Calculations on tetragonal lanthanum cobalt boride (LaCo2B2) in No. 139 with r²SCAN yield a magnetic moment of 0.00 μB per formula unit.